Calculated properties

SrPd₂AsSb in I4mm by PET-MAD-S 1.6 (machine-learned potential) → conventional cell volume 218.2 Å³, number of atoms in the cell 10, volume per atom 21.82 Å³
(VO)2(SeO3)3 in P21/c by DFT-r2SCAN → conventional cell volume (Z = 4) 885.1 Å³
Cr₄CN₃ in Pm-3m by SCAN (remark: not the ground state; doubtful) → conventional cell volume (Z = 1) 73.11 Å³
Be₃HgS₂Se₂ in Fmm2 by DFT-r2SCAN → conventional cell volume (32 atoms) 584.2 Å³
Ti2FeIr in P4/mmm by DFT-r2SCAN → conventional cell volume (Z = 1) 57.08 Å³, volume per atom 14.27 Å³
Ru2GaAl in P4/mmm by r2SCAN+rVV10 → conventional cell volume 53.30 Å³, number of formula units Z 1, volume per atom 13.33 Å³
GaAl3P2Sb2 in P-4m2 by r2SCAN+D3(BJ) → conventional cell volume (8 atoms) 193.4 Å³
ScNiGe in I4/mmm by DFT-PBE → conventional cell volume (Z = 4) 237.2 Å³
La₂Pd₂Cu in Cmmm by DFT-PBEsol → conventional cell volume (Z = 2) 223.5 Å³
Al₅N₃O₃ in Pmm2 by MS0 → conventional cell volume (Z = 1) 124.4 Å³
Ta₂RuH in I4/mcm by DFT-r2SCAN → conventional cell volume 212.6 Å³, number of atoms in the cell 16
Tl₅Cl₄I in P4/mmm by PET-OMAD-S (machine-learned potential) → conventional cell volume (10 atoms) 321.0 Å³, volume per atom 32.10 Å³
Ta5Ga3B in P63/mcm by DFT-r2SCAN → conventional cell volume 274.9 Å³, number of formula units Z 2
SnGe₂SiSe₈ in P-4 by DFT-HSE06 → conventional cell volume 351.9 Å³, number of atoms in the cell 12
Ti₅SnS₄ in P-6m2 by DFT-PBE → conventional cell volume (10 atoms) 159.3 Å³
YInCO in P6₃mc by MS-B86bl → conventional cell volume (Z = 2) 127.4 Å³
Hf2Zr2Co2In5 in P2/m by DFT-r2SCAN → conventional cell volume 220.8 Å³, number of formula units Z 1
Tl₂SnS₂ in Fddd by DFT-r2SCAN → conventional cell volume 2407 Å³, number of atoms in the cell 80, volume per atom 30.09 Å³
LiCu₂Sn in P6₃/mmc by r2SCAN+rVV10 → conventional cell volume 118.2 Å³, number of atoms in the cell 8, volume per atom 14.78 Å³
kesterite Ag₂ZnSiSe₄ by rMS-RPBEl → conventional cell volume 395.0 Å³, number of formula units Z 2, volume per atom 24.69 Å³
C₃Si₅ in R3m by DFT-PBEsol → conventional cell volume (hexagonal axes, 24 atoms) 285.9 Å³
Al₆As₅Sb in P-4m2 by DFT-r2SCAN → conventional cell volume 286.8 Å³, number of atoms in the cell 12, volume per atom 23.90 Å³
HfTiSi₂ in P2₁/m by DFT-PBE → conventional cell volume 128.7 Å³, number of formula units Z 2, volume per atom 16.08 Å³
Rb₂PoCl₆ in I4/m by SG4 → conventional cell volume 588.9 Å³, number of formula units Z 2
orthorhombic TlO₄Cl by r2SCAN+rVV10 → conventional cell volume 381.8 Å³, number of atoms in the cell 24
C₂SiN₄ in Pm by DFT (LDA) → conventional cell volume 102.6 Å³, number of formula units Z 2, volume per atom 7.328 Å³
HfAgCu₄ in F-43m by r2SCAN+SOC → conventional cell volume (24 atoms) 328.6 Å³
LaYN₂ in P4/mmm by DFT (LDA) → conventional cell volume (4 atoms) 64.28 Å³
ilmenite CdTiO3 in R-3 by r2SCAN+U → conventional cell volume (hexagonal axes, 30 atoms) 355.5 Å³
Y₂AlGe₂ in P4/mbm by DFT-r2SCAN → conventional cell volume (Z = 2) 210.8 Å³, volume per atom 21.08 Å³
ScNiAs in F-43m by r2SCAN+rVV10 → conventional cell volume 192.6 Å³, number of atoms in the cell 12, volume per atom 16.05 Å³
PbSnO₂ in P4/nmm by r2SCAN+rVV10 → conventional cell volume 149.0 Å³, number of formula units Z 2